Computed values

| Formula | Symmetry | Case | Method | Lattice contribution to the thermal conductivity along a within one grain of size 100 nm [W m⁻¹ K⁻¹] | Grain-interior phonon thermal conductivity parallel to b at 100 nm grain size [W m⁻¹ K⁻¹] | Lattice thermal conductivity κ<sub>L</sub> of an individual 100 nm crystallite along the c axis [W m⁻¹ K⁻¹] |
|---|---|---|---|---|---|---|
| CaPtO3 | Cmcm | at 300 K | r²SCAN | 30 | 5.7 | 13 |